With HSE06, we obtain for AcAl2CrO6 (space group C2/c) a calculated band-gap energy of 4.63 eV. With r2SCAN with HSE06 band edges, we obtain for a film of crystalline Zr3ScN4 on zirconia, with 4.5 O/nm² at the interface (remark: a learned potential made the glass; doubtful) a hole Schottky barrier of 3.778 eV. Calculations on BaGa2GeS6 (space group P1) with r2SCAN yield a max. EO coefficient r_ij of 4.88 pm/V, a maximum electro-optic figure of merit n³r of 58.6 pm/V and a highest n³r normalized by the relative permittivity in the field direction of 4.53 pm/V. With r2SCAN+rVV10 shifted to the HSE06 gap, we obtain for BaPbSe2 (space group Pmm2) a calculated absorption onset energy minus bandgap of 0.13 eV, a threshold energy for direct absorption of 10 per micrometer of 2.28 eV, a coefficient of direct absorption for 589 nm light of 5.2 per μm and an ideal solar cell efficiency for a 0.5 μm thick absorber with direct absorption only of 26.2 %. Calculations on Ca2PF (space group Pmmn) (+2% (001) biaxial strain) with PBEsol+D3 yield a calculated E_g (direct) of 1.157 eV. With AM05, we obtain for ZrTa2Fe3 (space group P4/mmm) a formation enthalpy of -0.21 eV/atom. Calculations on CaSn2N2 (space group R-3m) with HSE06+D3(BJ) yield a calculated E_g (direct) of 1.869 eV. With r2SCAN+rVV10, we obtain for RhIn6Bi2 (space group P-62m) an absorption cross section per particle volume (C_abs/V) for a small sphere immersed in water, 400 to 700 nm of 11 μm²/μm³ and an absorption cross section per particle volume (C_abs/V) for a small sphere immersed in water, 700 to 1350 nm of 3.0 μm²/μm³. With r2SCAN with spin–orbit coupling, we obtain for stannite-type Cu2CdSnTe4 (remark: The undoped crystal's own electrons and holes change the coefficient by 10 μV/K or more up to 10¹⁹ per cm³ at 300 K, up to 10²⁰ at 600 K and up to 10²⁰ at 900 K, and the second set's often at heavier doping and lower temperature too. Those values, of which some even have their sign reversed, hang on the gap, and on giving electrons and holes the same relaxation time. r2SCAN usually makes a gap too narrow. HSE06 gives these bands a gap of 0.51 eV) an intrinsic carrier density at room temperature of 2.5e+18 per cm³, an intrinsic carrier density at 600 K of 1.3e+19 per cm³ and an intrinsic carrier density at 900 K of 3.2e+19 per cm³. With r2SCAN, we obtain for AgIn6Sn2 (space group C2/m) a hyperbolic bandwidth of 0.00 eV and an average interband dielectric loss factor ε″ over the 800–2500 nm band of 80. With r2SCAN, we obtain for Ac2O3 (space group P-3m1) (for T = 300 K) a phonon thermal conductivity of 3.8 W/m·K, a lattice thermal conductivity without isotope scattering of 3.8 W/m·K, a lattice thermal conductivity κ_L for 100 nm grains of 2.9 W/m·K, a phonon thermal diffusivity D_ph of 1.9 mm²/s, a C_V of 1.99 MJ/(m³ K) and a C_v-weighted anharmonic phonon linewidth as % of frequency of 3.3. Calculations on C15H9ClO (space group P2_1) with HSE06 yield a calculated minimum direct band gap of 2.46 eV and a calculated E_g (with SOC) of 2.46 eV. With HSE06, we obtain for AgCrO4 (space group P21/c) a calculated band-gap energy of 1.43 eV. Calculations on Mg3PdAu12 (space group P4/mmm) with r2SCAN yield a shear elastic modulus of 26.6 GPa, a modulus of elasticity of 74.9 GPa, a Poisson ratio (ν) of 0.41, a D_calc of 15.4 g/cm^3, a bulk modulus (K) of 134 GPa and an A^U of 0.52. With HSE06, we obtain for F on S's site in Mg5SeS4 (space group I4/mmm) (site 4e at 0 0 0.1) a (+/0) donor level above the valence band of 3.36 eV, a (+/0) donor level below the conduction band of 0.16 eV, a (0/-) acceptor level above the valence band of 3.42 eV and a (0/-) acceptor level below the conduction band of 0.10 eV. With r2SCAN, we obtain for La3UO6Cl3 (space group P63/m) a shear elastic modulus of 41.4 GPa, a modulus of elasticity of 107 GPa, a Poisson ratio (ν) of 0.29, a D_calc of 6.38 g/cm^3, a bulk modulus (K) of 82.5 GPa and an A^U of 0.30. With r2SCAN+rVV10, we obtain for antimony trisulfide (100) on a phosphorus (010) substrate an ideal work of separation (W_sep) of 0.26 J m⁻², a shortest interfacial contact distance of 3.06 Å and an interfacial dipole shift of -0.04 eV. Calculations on Ni5PtSn2 (space group I4/mmm) with r2SCAN yield an ε_1 at 633 nm of -12 and an imaginary permittivity ε″ at 633 nm of 25. With r2SCAN+U, we obtain for NiRhF4 (space group P-1) a formation enthalpy of -1.82 eV/atom. Calculations on Gd3Co3Ga (space group Cmcm) with r2SCAN yield a bulk resistivity times mean free path along the axis where the product is largest of 29.6 ×10⁻¹⁶ Ω m² and a spin polarization of the current of -26 %. With r2SCAN, we obtain for Y6GaSe2S3 (space group C2/m) an absorption cross section per particle volume (C_abs/V) for a small sphere immersed in water, 400 to 700 nm of 26 μm²/μm³ and an absorption cross section per particle volume (C_abs/V) for a small sphere immersed in water, 700 to 1350 nm of 14 μm²/μm³. Calculations on Ta3Ir5 (space group Amm2) (at 12 gigapascals) with PET-MAD-S 1.6 (machine-learned potential) yield a V/N of 14.8 Å3/atom. With TASK, we obtain for wurtzite BeTe (space group P63mc) a calculated smallest vertical gap minus fundamental gap at the TASK level of 0.62 eV. Calculations on Sr2Pt3 (space group Cmce) with r2SCAN yield a V/N of 23.2 Å3/atom.